DFT results

When CaZn2 in P6/mmm (wavelength: 633, thickness: 10) is calculated with DFT-PBEsol, the metric chroma (C*) is 1, the solar-weighted absorptance of a planar surface is 24 %, the daylight transmittance at a film thickness of 10 nm is 47 % and the ΔR between polarizations at 633 nm is 46 points.

We ran r²SCAN with spin-orbit coupling on Al2CF2 in P-3m1 and found that its VB-edge spin splitting Δv from r2SCAN is 0.000 meV, its αR (VBM, r2SCAN) is 0.00 eV Å, its r²SCAN spin-splitting energy ΔE at the CBM is 0.000 meV, its r²SCAN conduction-band-edge Rashba constant is 0.00 eV Å and its r2SCAN VBM valley splitting is 0.000 meV.